Calculated properties

Crystal & Space group & Functional & Remark & Result \\
\hline
SrCa2WN4 & Pmn21 & r2SCAN meta-GGA & signs depend on the cell's orientation & piezoelectric stress coefficient (e15) 0.20 C/m²; piezoelectric stress coefficient (e24) 0.28 C/m²; piezoelectric stress coefficient (e31) 0.59 C/m²; piezoelectric stress coefficient (e32) 0.46 C/m²; piezoelectric stress coefficient (e33) -1.32 C/m² \\
CoMn$_2$SiO$_4$ & Cm & r2SCAN+U and HSE06 & signs depend on the cell's orientation & piezoelectric stress coefficient (e11) 0.17 C/m²; piezoelectric stress coefficient (e12) -0.28 C/m²; piezoelectric stress coefficient (e13) 0.25 C/m²; piezoelectric stress coefficient (e15) 0.39 C/m²; piezoelectric stress coefficient (e24) 0.10 C/m²; piezoelectric stress coefficient (e26) 0.01 C/m² \\
V$_3$S$_5$ & P1 & r2SCAN+U and PBEsol+U & signs depend on the cell's orientation & piezoelectric stress coefficient (e21) -0.08 C/m²; piezoelectric stress coefficient (e22) -0.75 C/m²; piezoelectric stress coefficient (e23) 0.23 C/m²; piezoelectric stress coefficient (e24) 0.11 C/m²; piezoelectric stress coefficient (e25) -0.11 C/m²; piezoelectric stress coefficient (e26) -0.09 C/m² \\
Sc$_2$TiO$_5$ & Cmc2$_1$ & r2SCAN meta-GGA & signs depend on the cell's orientation & piezoelectric stress coefficient (e15) -0.03 C/m²; piezoelectric stress coefficient (e24) 0.20 C/m²; piezoelectric stress coefficient (e31) -0.01 C/m²; piezoelectric stress coefficient (e32) -0.07 C/m²; piezoelectric stress coefficient (e33) -0.01 C/m² \\
CdZnTe$_2$ & P3m1 & r2SCAN+rVV10 and r2SCAN & signs depend on the cell's orientation & piezoelectric stress coefficient (e15) -0.05 C/m²; piezoelectric stress coefficient (e22) 0.15 C/m²; piezoelectric stress coefficient (e31) -0.05 C/m²; piezoelectric stress coefficient (e33) 0.00 C/m² \\
Al$_2$SiSe & I-42d & r2SCAN meta-GGA & signs depend on the cell's orientation & piezoelectric stress coefficient (e14) 0.21 C/m²; piezoelectric stress coefficient (e36) 0.18 C/m² \\
InPSSe3 & #1 & r2SCAN+rVV10 and r2SCAN & signs depend on the cell's orientation & piezoelectric stress coefficient (e31) 0.14 C/m²; piezoelectric stress coefficient (e32) -0.18 C/m²; piezoelectric stress coefficient (e33) -0.05 C/m²; piezoelectric stress coefficient (e34) 0.01 C/m²; piezoelectric stress coefficient (e35) 0.05 C/m²; piezoelectric stress coefficient (e36) -0.16 C/m² \\
Sr$_6$Nb$_2$O$_{11}$ & P1 & r2SCAN meta-GGA & signs depend on the cell's orientation & piezoelectric stress coefficient (e11) -0.14 C/m²; piezoelectric stress coefficient (e12) 0.12 C/m²; piezoelectric stress coefficient (e13) 0.07 C/m²; piezoelectric stress coefficient (e14) 0.01 C/m²; piezoelectric stress coefficient (e15) -0.02 C/m²; piezoelectric stress coefficient (e16) -0.11 C/m² \\
CaY$_3$Ti$_4$O$_{12}$ & P1 & r2SCAN+U and HSE06 & signs depend on the cell's orientation & piezoelectric stress coefficient (e21) -0.11 C/m²; piezoelectric stress coefficient (e22) 0.07 C/m²; piezoelectric stress coefficient (e23) -0.16 C/m²; piezoelectric stress coefficient (e24) -0.05 C/m²; piezoelectric stress coefficient (e25) 0.04 C/m²; piezoelectric stress coefficient (e26) -0.21 C/m² \\
In$_2$(BF$_4$)F & Cm & r2SCAN+rVV10 and r2SCAN & signs depend on the cell's orientation & piezoelectric stress coefficient (e31) -0.31 C/m²; piezoelectric stress coefficient (e32) -0.03 C/m²; piezoelectric stress coefficient (e33) -0.21 C/m²; piezoelectric stress coefficient (e35) 0.01 C/m² \\
Mg2CdZnO4 & I-42m & r2SCAN meta-GGA & signs depend on the cell's orientation & piezoelectric stress coefficient (e14) -0.76 C/m²; piezoelectric stress coefficient (e36) -0.85 C/m² \\
W2OF8 & P1 & r2SCAN+U+rVV10 and HSE06 & signs depend on the cell's orientation & piezoelectric stress coefficient (e11) 0.00 C/m²; piezoelectric stress coefficient (e12) 0.02 C/m²; piezoelectric stress coefficient (e13) 0.05 C/m²; piezoelectric stress coefficient (e14) 0.00 C/m²; piezoelectric stress coefficient (e15) 0.03 C/m²; piezoelectric stress coefficient (e16) 0.01 C/m² \\
CaLaMnSnO$_6$ & P1 & r2SCAN+U and HSE06 & signs depend on the cell's orientation & piezoelectric stress coefficient (e31) 0.02 C/m²; piezoelectric stress coefficient (e32) -0.05 C/m²; piezoelectric stress coefficient (e33) 0.00 C/m²; piezoelectric stress coefficient (e34) 0.00 C/m²; piezoelectric stress coefficient (e35) -0.17 C/m²; piezoelectric stress coefficient (e36) -0.07 C/m² \\